Ce1 Ge1 Pt1 (#59), neutral point defect V_{Pt}, site 4e at 0.25 0.6 0.92, Pt-rich by DFT (r2SCAN) → energy of formation with atoms fixed at their unrelaxed positions 2.46 eV
strontium uranate (#57), at 300 K by DFT (r2SCAN) → 100 × F_cubic/F_harmonic at classical thermal displacements 15, 4ph percentage of the scattering rate of heat-carrying modes 16, coherences' conductivity κC as a percentage of total lattice thermal conductivity 22
Cu1 O3 W1 (#81), no spin by DFT (r2SCAN) → ρ 7.02 g/cm³, E_coh 5.80 eV per atom, N(EF) 0.096 per eV per atom
V4O3F9 (P1) by r2SCAN+U → electron occupation of the 3d subshell per vanadium atom 2.9, occupied V 3d band centre relative to the VBM -3.53 eV, electron occupation of the 2p subshell per oxygen atom 4.6, occupied O 2p band centre relative to the VBM -3.97 eV, electron occupation of the 2p subshell per fluorine atom 5.6, occupied F 2p band centre relative to the VBM -4.93 eV
I-copper tungsten sulfide by rVV10 → lowest q = 0 optical phonon frequency ν_opt (minus sign if imaginary) 88.51 1/cm
Ca1 Mg1 O12 Pb2 Te2 (#109) by r2SCAN+rVV10 → V/N 12.6 Å3/atom
Al1 Hf2 Si1 (#11) by DFT (r2SCAN) → lightness in the CIE L*a*b* color space 75, a* 0.00, CIELAB yellow-blue coordinate b* 2, chroma in the CIE L*a*b* colour space 2
hafnium silicate (#141), V_{Si}–V_{O} pair by DFT (r2SCAN) (remark: the host may rearrange around v_O–v_Si(+1); v_O–v_Si can rearrange into a lower defect; v_Si can rearrange into a lower defect) → complex binding energy ((V_{O}-V_{Si})• from V_{O}•• + V_{Si}′, positive if bound) 4.37 eV
C2 Cl2 O4 Pb2 (#12), hole carriers by r2SCAN + spin-orbit coupling → peak relaxation-time-normalized power factor at 300 K 22 ×10¹⁰ W/(m K² s), peak relaxation-time-normalized power factor at 600 K 40 ×10¹⁰ W/(m K² s), peak relaxation-time-normalized power factor at 900 K 47 ×10¹⁰ W/(m K² s)
chalcopyrite magnesium germanium phosphide, temperature: 300 by DFT-PBEsol → largest principal value of the PBEsol BTE lattice thermal conductivity tensor at 300 K 17.61 W/m·K, average lattice thermal conductivity of the isotopically pure crystal at 300 K (BTE, PBEsol) 17.00 W/m·K, 4ph share of the total scattering rate of heat-carrying phonons in a PBEsol phonon BTE calculation at 300 K 8.3 %, Λ50 (PBEsol phonon BTE, 300 K) 155.1 nm, phonon thermal conductivity in the a direction at 300 K from the BTE with PBEsol force constants 15.72 W/m·K, κph,b (300 K, PBEsol BTE) 15.72 W/m·K
Ga2 Rh7 Sr3 (#166) by DFT (r2SCAN) → Rh–Ga nearest-neighbor distance 2.51 angstrom, shortest Rh–Rh distance 2.68 angstrom, Sr–Rh nearest-neighbor distance 3.15 angstrom, Sr–Ga nearest-neighbor distance 3.20 angstrom
Pb6 Se5 Te1 (#164) by vdW-DF-cx (remark: doubtful: it includes the strain energy of another functional's geometry) → ΔEf -0.59 eV per atom
Al1 Cu1 S1 Te1 (#9) by DFT (r2SCAN) → electronic dielectric constant 7.49, ionic part of the relative permittivity 2.00, RI 2.74, birefringence 0.015, sub-bandgap reflectance 0.216, clamped-ion polarisability 14.7 Å³ per formula unit
Ba1 Ru1 Sn3 (#107) by DFT (r2SCAN) → ε″ (interband, 0.5 eV) 56, ε″ (interband, 0.75 eV) 33, ε″ (interband, 1 eV) 29, ε″ (interband, 1.25 eV) 38, ε″ (interband, 1.5 eV) 23, ε″ (interband, 2 eV) 13
β-gallium(III) oxide (#12), Zn_{Ga}–Mg_{Ga} pair by DFT (r2SCAN) (remark: the host may rearrange around Mg_Ga–Zn_Ga(+1)) → (0/1+) CTL above the VBM -0.09 eV
CaSnO3 (R-3), Cr on Sn's site by r2SCAN with HSE06 band edges → (1+/2+) CTL above the VBM 1.19 eV, (1+/2+) CTL below the CBM 3.60 eV, (0/1+) CTL above the VBM 1.91 eV, (0/1+) CTL below the CBM 2.89 eV, (1-/0) CTL above the VBM 2.93 eV, (1-/0) CTL below the CBM 1.87 eV